Computed values

DFT-PBEsol gives Fe2CoNi (P4/mmm) a unit-cell volume (Z = 1) of 43.19 Å³.
DFT-HSE06 gives CsKFe4O7 (P63mc) a unit-cell volume of 406.4 Å³ and a number of atoms in the cell of 26.
r2SCAN+U gives AgFe(SeO4)2 (C2/m) a unit-cell volume of 329.3 Å³ and a number of formula units Z of 2.
DFT-PBEsol gives La2Zn6Sn2Ge (Amm2) a unit-cell volume (22 atoms) of 448.1 Å³.
PET-OMat-S (machine-learned potential) predicts that VWAgPt (Pmmm) has a unit-cell volume of 61.47 Å³ and a number of formula units Z of 1.
MS0 gives GaSe (I4/mmm) a unit-cell volume (8 atoms) of 163.3 Å³ and a volume per atom of 20.41 Å³.
DFT-r2SCAN gives NdCo2Ge2 (I4/mmm) a unit-cell volume of 166.5 Å³ and a number of formula units Z of 2.
rev-vdW-DF2 predicts that SnZnSe2 (Pmn21) has a unit-cell volume (8 atoms) of 210.0 Å³ and a volume per atom of 26.25 Å³.